Calculated properties

formula; space group; case; theory; result
CaBaN4; C2; -; DFT-r2SCAN; "energy above hull (E_hull) 48 meV per atom; cohesive energy E_c 4.50 eV atom⁻¹; Fermi-level density of states 0.31 per eV per atom; Sommerfeld constant without mass enhancement 4.38 mJ/(mol K²); density 4.13 g/cm3"
FeAu4; I4/m; -; DFT-r2SCAN; "energy above hull (E_hull) 52 meV per atom; cohesive energy E_c 3.62 eV atom⁻¹; Fermi-level density of states 0.43 per eV per atom; Sommerfeld constant without mass enhancement 5.10 mJ/(mol K²); density 16.77 g/cm3; heat of formation with spin-orbit effects included 0.039 eV atom⁻¹"
Cu4Zr3P2; P-62m; -; DFT-r2SCAN; "energy above hull (E_hull) 42 meV per atom; cohesive energy E_c 5.12 eV atom⁻¹; Fermi-level density of states 0.37 per eV per atom; Sommerfeld constant without mass enhancement 7.92 mJ/(mol K²); density 7.31 g/cm3"
MnVZr2Ge2; P-4m2; (001) surface plane, film 7.1 angstroms in thickness; PBEsol+DMFT; Sommerfeld parameter γ 20.970 mJ/(mol K²)
PuPtK2O6; Fm-3m; -; DFT-r2SCAN; "energy above hull (E_hull) 67 meV per atom; cohesive energy E_c 4.65 eV atom⁻¹; Fermi-level density of states 0.23 per eV per atom; Sommerfeld constant without mass enhancement 5.5 mJ/(mol K²); density 7.54 g/cm3; heat of formation with spin-orbit effects included -1.917 eV atom⁻¹"
Bi3SbS6; P2_1/m; -; r²SCAN+rVV10; "Cv (T = 50 K) 92 J/(mol K); Cv (T = 100 K) 166 J/(mol K); Cv (T = 200 K) 221 J/(mol K); Cv (T = 298 K) 236 J/(mol K); Cv (T = 600 K) 246 J/(mol K); Cv (T = 1000 K) 248 J/(mol K)"
SnCu2BaTe4; I222; -; r²SCAN+rVV10; "energy above hull (E_hull) 92 meV per atom; cohesive energy E_c 3.56 eV atom⁻¹; Fermi-level density of states 0.012 per eV per atom; Sommerfeld constant without mass enhancement 0.24 mJ/(mol K²); density 5.71 g/cm3; heat of formation with spin-orbit effects included -0.556 eV atom⁻¹"
CrNbB3; Cmcm; -; DFT-r2SCAN; "energy above hull (E_hull) 4 meV per atom; cohesive energy E_c 6.32 eV atom⁻¹; Fermi-level density of states 0.36 per eV per atom; Sommerfeld constant without mass enhancement 4.20 mJ/(mol K²); density 6.48 g/cm3"